Simulation summary

Formula & Space group & System & Theory & Result \\
\hline
MgSiPAs & #24 & - & r2SCAN & lowest optical phonon at the zone centre (negative if imaginary) 104.0 cm⁻¹; mean linear thermal expansion coefficient at 300 K 3.785 10⁻⁶/K; mean Grüneisen parameter at 300 K 0.506; heat capacity at constant pressure at 300 K 85.84 J/(mol K); entropy at 298.15 K 99.88 J/(mol K) \\
FeGa$_{2}$Al$_{6}$ (10$\bar{1}$0) & #189 & film thickness 6.1 Å & PBEsol+DMFT & electronic heat capacity coefficient γ 21.753 mJ/(mol K²) \\
MgInCr4Se8 & F-43m & - & r2SCAN & isochoric heat capacity (50 K) 97 J/(mol K); isochoric heat capacity (100 K) 217 J/(mol K); isochoric heat capacity (200 K) 304 J/(mol K); isochoric heat capacity (298 K) 328 J/(mol K); isochoric heat capacity (600 K) 343 J/(mol K); isochoric heat capacity (1000 K) 347 J/(mol K) \\
SrCa$_{3}$Si$_{2}$ & #26 & - & r2SCAN & vibrational entropy (50 K) 21.0 J/(mol K); vibrational entropy (100 K) 69.6 J/(mol K); vibrational entropy (200 K) 150.6 J/(mol K); vibrational entropy (298 K) 205.2 J/(mol K); vibrational entropy (600 K) 307.2 J/(mol K); vibrational entropy (1000 K) 382.8 J/(mol K) \\